Computed values

Formula, Functional, Remark, Result
"amorphous Hf–Sc–O–N (22.4 at.% Hf, 19 at.% Sc, 29.3 at.% O and 29.3 at.% N)", r2SCAN+rVV10, a learned potential made the glass; this method failed its lab check; its conductivities tend to be low, Allen-Feldman thermal conductivity at 600 K 0.981 W m⁻¹ K⁻¹
"amorphous Ti–Al–La–O (22.4 at.% Ti, 7.1 at.% Al, 6 at.% La and 64.5 at.% O)", r2SCAN+rVV10, a learned potential made the glass; this method failed its lab check; its conductivities tend to be low, Allen-Feldman thermal conductivity at 600 K 1.26 W m⁻¹ K⁻¹
amorphous Sb57In11Te18Se14, r2SCAN+rVV10, a learned potential made the glass; this method failed its lab check; its conductivities tend to be low, Allen-Feldman thermal conductivity at 100 K 0.172 W m⁻¹ K⁻¹; Allen-Feldman thermal conductivity at 150 K 0.180 W m⁻¹ K⁻¹; Allen-Feldman thermal conductivity at 200 K 0.183 W m⁻¹ K⁻¹; Allen-Feldman thermal conductivity at 250 K 0.184 W m⁻¹ K⁻¹; Allen-Feldman thermal conductivity at 400 K 0.186 W m⁻¹ K⁻¹; Allen-Feldman thermal conductivity at 500 K 0.186 W m⁻¹ K⁻¹
amorphous SiN0.695 (2.867 g/cm3), r2SCAN+rVV10, a learned potential made the glass; this method failed its lab check; its conductivities tend to be low, Allen-Feldman thermal conductivity at 100 K 0.471 W m⁻¹ K⁻¹; Allen-Feldman thermal conductivity at 150 K 0.710 W m⁻¹ K⁻¹; Allen-Feldman thermal conductivity at 200 K 0.873 W m⁻¹ K⁻¹; Allen-Feldman thermal conductivity at 250 K 0.982 W m⁻¹ K⁻¹; Allen-Feldman thermal conductivity at 400 K 1.15 W m⁻¹ K⁻¹; Allen-Feldman thermal conductivity at 500 K 1.20 W m⁻¹ K⁻¹
"amorphous Hf–Zr–O (21.3 at.% Hf, 12 at.% Zr and 66.7 at.% O)", r2SCAN+rVV10, a learned potential made the glass; this method failed its lab check; its conductivities tend to be low, Allen-Feldman thermal conductivity at 600 K 1.05 W m⁻¹ K⁻¹
amorphous Ge33S31Te29Se7, r2SCAN+rVV10, a learned potential made the glass; this method failed its lab check; its conductivities tend to be low, Allen-Feldman thermal conductivity at 600 K 0.148 W m⁻¹ K⁻¹
amorphous Ge21As9Se70, r2SCAN+rVV10, a learned potential made the glass; this method failed its lab check; its conductivities tend to be low, Allen-Feldman thermal conductivity at 600 K 0.146 W m⁻¹ K⁻¹
"amorphous BCN (atomic ratio B:C:N = 43:28:29, 3.231 g/cm3)", r2SCAN+rVV10, a learned potential made the glass; the glass is under strong stress; this method failed its lab check; its conductivities tend to be low, Allen-Feldman thermal conductivity at 600 K 3.58 W m⁻¹ K⁻¹